Computed values

With r2SCAN meta-GGA, we obtain for CoGaMn (P-3m1, no. 164) a unit cell volume (6 atoms) of 76.38 Å³.

With r²SCAN+U, we obtain for AlB2O6Y (R-3, no. 148) a cell volume (hexagonal axes, Z = 3) of 292.2 Å³ and a volume per atom of 9.740 Å³.

Calculations on Lu4OSb2 (I4/mmm, no. 139) with DFT (PBE) yield a unit cell volume (14 atoms) of 321.6 Å³.

Calculations on Al2N4SiZn (Cmc2_1, no. 36) with r2SCAN meta-GGA yield a unit-cell volume of 1325 Å³ and a number of atoms in the cell of 128.

With PET-MAD-S 1.6 (machine-learned potential), we obtain for Mg2SSe4Zn3 (P1, no. 1) a volume of the conventional unit cell of 234.0 Å³ and a number of formula units Z of 1.

With r2SCAN meta-GGA, we obtain for BeBrCl2Cs (Cc, no. 9) a unit cell volume of 628.0 Å³ and a number of formula units Z of 4.

With DFT (PBE), we obtain for HfTi3S8 (I-42m) a conventional cell volume of 461.7 Å³, a number of formula units Z of 2 and a volume per atom of 19.24 Å³.

Calculations on Br4HgLi2 (Fmm2, no. 42) with DFT (PBEsol) yield a volume of the conventional unit cell of 795.7 Å³, a number of atoms in the cell of 28 and a volume per atom of 28.42 Å³.

With PET-OMAD-S+D3(BJ) (machine-learned potential), we obtain for ZrTiN2I2 (Pmm2) a unit cell volume of 124.2 Å³ and a number of atoms in the cell of 6.

Calculations on GeO8SiSn2 (R3m, no. 160) with DFT (PBE) yield a volume of the conventional unit cell (hexagonal axes) of 862.1 Å³ and a number of atoms in the cell of 36.

With DFT (PBEsol), we obtain for CY3 (R-3m, no. 166) a volume of the unit cell (hexagonal axes) of 294.3 Å³ and a number of atoms in the cell of 12.

Calculations on AuNdO2 (R-3m, no. 166) with DFT (PBEsol) yield a unit cell volume (hexagonal axes) of 175.6 Å³ and a number of atoms in the cell of 12.

With r2SCAN meta-GGA, we obtain for Ba2HfMgTe5 (Cmc2_1, no. 36) a volume of the unit cell (Z = 4) of 1283 Å³ and a volume per atom of 35.63 Å³.

Calculations on CoPd3Si10Ti (R3m, no. 160) with DFT (PBE) yield a conventional cell volume (hexagonal axes, 45 atoms) of 704.2 Å³.

Calculations on GeSb2Te4 (I-4m2) with DFT (PBE) yield a volume of the unit cell of 450.4 Å³, a number of formula units Z of 2 and a volume per atom of 32.17 Å³.

Calculations on Au3Cr (Pm-3m, no. 221) with HSE06 hybrid DFT (remark: not the ground state) yield a conventional cell volume of 69.44 Å³, a number of formula units Z of 1 and a volume per atom of 17.36 Å³.

With DFT (PBE), we obtain for Ge2NiPd2Pt (P-4m2, no. 115) a cell volume V of 90.21 Å³ and a number of atoms in the cell of 6.

With DFT (PBEsol), we obtain for Cs2Pb2Cl3Br3 (Pmmm) a cell volume V of 380.3 Å³ and a number of formula units Z of 1.

Calculations on CHfTa2 (Cmmm, no. 65) with r2SCAN meta-GGA yield a unit cell volume of 128.2 Å³ and a number of formula units Z of 2.

With PET-OMat-S (machine-learned potential), we obtain for Pb2Se2SnTe (Immm, no. 71) a unit cell volume (Z = 2) of 371.7 Å³.

Calculations on Al4As4B3Sb3 (R3m, no. 160) with r2SCAN meta-GGA yield a unit cell volume (hexagonal axes) of 893.1 Å³ and a number of atoms in the cell of 42.

Calculations on BaSnF6 (R-3) with r²SCAN+rVV10 yield a conventional cell volume (hexagonal axes) of 340.8 Å³ and a number of atoms in the cell of 24.

With r2SCAN meta-GGA, we obtain for MgS2 (R-3m, no. 166) a conventional cell volume (hexagonal axes) of 183.5 Å³ and a number of atoms in the cell of 9.

With r²SCAN+rVV10, we obtain for H6IrRb2Tl (Fm-3m, no. 225) a unit cell volume of 592.4 Å³ and a number of formula units Z of 4.

With r2SCAN meta-GGA, we obtain for CaIrO8Zr2 (Cmmm, no. 65) a unit cell volume (24 atoms) of 306.0 Å³ and a volume per atom of 12.75 Å³.

With SOGGA, we obtain for As4Ga3In2Sb (Cm, no. 8) a conventional cell volume of 512.5 Å³ and a number of formula units Z of 2.

With r²SCANh, we obtain for Ba7O48Ta16V (P-31m, no. 162) a unit cell volume (72 atoms) of 1089 Å³ and a volume per atom of 15.12 Å³.

Calculations on Pt3RhZn4 (P4/mmm, no. 123) with DFT-LDA yield a cell volume V of 107.3 Å³ and a number of formula units Z of 1.

With r²SCAN+rVV10, we obtain for GeO2Sn (P4mm, no. 99) a volume of the conventional unit cell of 61.40 Å³ and a number of formula units Z of 1.

Calculations on pyrochlore-type lanthanum zirconate with HSE06 hybrid DFT yield a unit cell volume of 1254 Å³ and a number of formula units Z of 8.

With DFT-LDA, we obtain for iridarsenite (iridium diarsenide) (P2_1/c, no. 14) a cell volume V of 207.9 Å³ and a number of atoms in the cell of 12.

Calculations on B1 tantalum monocarbide with r²SCAN+rVV10 yield a volume of the unit cell of 88.40 Å³ and a number of atoms in the cell of 8.